{"formula": "La4NiBi2 intermetallic", "sg": "I4/mmm", "xc": "r²SCAN+rVV10", "mean atoms-in-molecules (AIM) basin volume for La [Å^3]": 26.4, "mean atoms-in-molecules (AIM) basin volume for Ni [Å^3]": 21.1, "mean atoms-in-molecules (AIM) basin volume for Bi [Å^3]": 50.7}
{"formula": "ZrTaN", "sg": "P4/nmm", "xc": "r2SCAN", "mean atoms-in-molecules (AIM) basin volume for Zr [Å^3]": 12.5, "mean atoms-in-molecules (AIM) basin volume for Ta [Å^3]": 18.4, "mean atoms-in-molecules (AIM) basin volume for N [Å^3]": 12.5}